Calculated properties

According to hybrid DFT (HSE06), Al on La's site next to Zr on La's site in hexagonal La2O3 (P-3m1) has a (−/+) CTL above the VBM of 4.67 eV and a (−/+) CTL below the CBM of 0.64 eV.

At the r2SCAN with HSE06 band edges level, In2AsP(001) covered by ZrGe2 (remark: this method failed a lab check: a barrier's change between two contacts on one III–V crystal; this method failed a lab check: a barrier's change between two nitrides or other such compounds on Si or Ge) shows a Schottky barrier Φ_n of 0.04 eV and a Schottky barrier Φ_p of 0.72 eV.

According to r2SCAN+rVV10 shifted to the HSE06 gap, thallium barium oxide (Tl2BaO2) (R-3m, No. 166) has a calculated energy difference ΔE (absorption onset minus band gap) of 0.31 eV, a direct absorption onset at α = 10 μm⁻¹ of 3.09 eV, a coefficient of direct absorption for 589 nm light of 0.00 per μm and an ideal PCE at 0.5 μm absorber thickness (direct transitions only) of 8.5 %.

According to r2SCAN with HSE06 band edges, a La_Sr center in SrSn(PO4)2 (C2/c, No. 15) (Δμ at the growth limit of lowest defect ΔH_f) (remark: further charges may be stable) has a formation energy E_f of the defect with charge +1 for a Fermi level at the top of the valence band of -2.93 eV.

According to DFT (r2SCAN), Y4MgRh intermetallic (F-43m, No. 216) has a calculated band gap E_g of 0.00 eV.

At the DFT (r2SCAN) level, YCo2Al3 (Imma) shows a ρλ along the worst axis of 19.1 ×10⁻¹⁶ Ω m² and a current spin polarization of 54 %.

According to DFT (r2SCAN), the (210) surface plane of Li2MgAg intermetallic (Fm-3m, No. 225) has a work function Φ of 3.22 eV.

At the r2SCAN with HSE06 band edges level, a N_i center in B-Ta2O5 shows a (−/0) CTL above the VBM of 2.92 eV, a (−/0) CTL below the CBM of 1.77 eV, a (3−/−) CTL above the VBM of 3.58 eV and a (3−/−) CTL below the CBM of 1.11 eV.

At the DFT (r2SCAN) level, Sc3IrPd2Al3 intermetallic (P-62m, No. 189) shows a volume-normalized absorption cross section of a small nanosphere in water (400–700 nm) of 19 μm²/μm³ and a volume-normalized absorption cross section of a small nanosphere in water (700–1350 nm) of 6.8 μm²/μm³.

At the DFT (r2SCAN) level, rubidium zinc rhodium fluoride (RbZnRhF6) (Imma, No. 74) shows an electron effective mass along [010] of 1.1 mₑ, an a-axis electron effective mass of 15 mₑ and a conduction-band effective mass along c of 25 mₑ.

At the HSE06 + spin-orbit coupling level, In0.8125Ga0.1875As/In0.6875Al0.1875Ga0.125As0.75Sb0.25 on In0.625Al0.375As(001) shows a conduction band step from the first layer to the second layer of 0.337 eV, a valence band step from the second layer to the first layer of -0.192 eV, a calculated E_g(first layer) of 0.412 eV and a calculated E_g(second layer) of 0.557 eV.

According to DFT (r2SCAN), the (010) surface plane of vanadium boride (V5B6) (Cmmm, No. 65) (outermost layer V, subsurface B and B) has a mean surface energy γ of 3.94 J/m2 and an average of the principal surface stresses (mean of both faces, tension positive) of 2.2 N/m.